[r²SCAN] SnPd₁₂Sc₃ (P4/mmm, no. 123): principal EFG component Vzz at the Sn site = -0.26 ×10²¹ V/m², EFG asymmetry (Sn) = 0.00
[r²SCAN] SnScSr (P4/nmm, no. 129): principal EFG component Vzz at the Sr site = -0.95 ×10²¹ V/m², EFG asymmetry (Sr) = 0.00, Sr quadrupolar coupling magnitude = 7.03 MHz, highest nuclear quadrupole resonance frequency of strontium = 1.17 MHz, principal EFG component Vzz at the Sc site = 0.96 ×10²¹ V/m², EFG asymmetry (Sc) = 0.00
[r²SCAN] Ni₂CoMo (Cmcm, no. 63): principal EFG component Vzz at the Mo site = -2.79 ×10²¹ V/m², EFG asymmetry (Mo) = 0.05, Mo quadrupolar coupling magnitude = 1.48 MHz, highest nuclear quadrupole resonance frequency of molybdenum = 0.445 MHz, principal EFG component Vzz at the Co site = 1.79 ×10²¹ V/m², EFG asymmetry (Co) = 0.22
[r²SCAN] ordered Rb₀.₅Li₁.₅Se (C2/m, no. 12): principal EFG component Vzz at the Rb site = -2.63 ×10²¹ V/m², EFG asymmetry (Rb) = 0.84, Rb quadrupolar coupling magnitude = 8.47 MHz, highest nuclear quadrupole resonance frequency of rubidium = 4.71 MHz
[r²SCAN] LaErO3 (Pnma): principal EFG component Vzz at the La site = -15.5 ×10²¹ V/m², EFG asymmetry (La) = 0.49, La quadrupolar coupling magnitude = 77.0 MHz, highest nuclear quadrupole resonance frequency of lanthanum = 16.1 MHz
[r²SCAN] ZnPtGe (P4/nmm, no. 129): principal EFG component Vzz at the Zn site = 0.45 ×10²¹ V/m², EFG asymmetry (Zn) = 0.00, Zn quadrupolar coupling magnitude = 1.33 MHz, highest nuclear quadrupole resonance frequency of zinc = 0.399 MHz, principal EFG component Vzz at the Ge site = -1.91 ×10²¹ V/m², EFG asymmetry (Ge) = 0.00
[r²SCAN+rVV10] SnCuLaSe₃ (Cmcm, no. 63): principal EFG component Vzz at the La site = -3.84 ×10²¹ V/m², EFG asymmetry (La) = 0.41, La quadrupolar coupling magnitude = 19.1 MHz, highest nuclear quadrupole resonance frequency of lanthanum = 4.03 MHz, principal EFG component Vzz at the Cu site = 0.69 ×10²¹ V/m², EFG asymmetry (Cu) = 0.66
[r²SCAN] Zr2CoIr3Si4 (P-4m2): principal EFG component Vzz at the Zr site = 6.54 ×10²¹ V/m², EFG asymmetry (Zr) = 0.07, Zr quadrupolar coupling magnitude = 27.8 MHz, highest nuclear quadrupole resonance frequency of zirconium = 8.34 MHz, principal EFG component Vzz at the Co site = -3.12 ×10²¹ V/m², EFG asymmetry (Co) = 0.00
[r²SCAN+rVV10] ThOBr (R3̄m, no. 166): principal EFG component Vzz at the Th site = 18.5 ×10²¹ V/m², EFG asymmetry (Th) = 0.00, Th quadrupolar coupling magnitude = 1392 MHz, highest nuclear quadrupole resonance frequency of thorium = 417 MHz, principal EFG component Vzz at the O site = 0.87 ×10²¹ V/m², EFG asymmetry (O) = 0.00
[r²SCAN+rVV10] TlGaSe2 (I4/mcm): principal EFG component Vzz at the Se site = -17.2 ×10²¹ V/m², EFG asymmetry (Se) = 0.79
[r²SCAN] IrTi₄Sb₂ (I4/mcm, no. 140): principal EFG component Vzz at the Ti site = 2.69 ×10²¹ V/m², EFG asymmetry (Ti) = 0.50, Ti quadrupolar coupling magnitude = 16.1 MHz, highest nuclear quadrupole resonance frequency of titanium = 3.36 MHz, principal EFG component Vzz at the Sb site = 10.6 ×10²¹ V/m², EFG asymmetry (Sb) = 0.35
[r²SCAN] ZnPdSc (Cmcm, no. 63): principal EFG component Vzz at the Sc site = 1.42 ×10²¹ V/m², EFG asymmetry (Sc) = 0.17, Sc quadrupolar coupling magnitude = 7.55 MHz, highest nuclear quadrupole resonance frequency of scandium = 1.61 MHz, principal EFG component Vzz at the Zn site = 6.68 ×10²¹ V/m², EFG asymmetry (Zn) = 0.52
[r²SCAN] Zn₂Ir₂Co₂TiHf (P4̄m2, no. 115): principal EFG component Vzz at the Ti site = -0.31 ×10²¹ V/m², EFG asymmetry (Ti) = 0.89
[r²SCAN] In₃Sr₄ (R3̄, no. 148): principal EFG component Vzz at the In site = -11.8 ×10²¹ V/m², EFG asymmetry (In) = 0.38, In quadrupolar coupling magnitude = 220 MHz, highest nuclear quadrupole resonance frequency of indium = 36.2 MHz
[r²SCAN+rVV10] Ge2O3 (R-3): principal EFG component Vzz at the O site = -10.4 ×10²¹ V/m², EFG asymmetry (O) = 0.30, O quadrupolar coupling magnitude = 6.46 MHz, highest nuclear quadrupole resonance frequency of oxygen = 1.90 MHz
[r²SCAN] Zn₄Zr (Fm3̄m, no. 225): principal EFG component Vzz at the Zr site = 3.79 ×10²¹ V/m², EFG asymmetry (Zr) = 0.00, Zr quadrupolar coupling magnitude = 16.1 MHz, highest nuclear quadrupole resonance frequency of zirconium = 4.84 MHz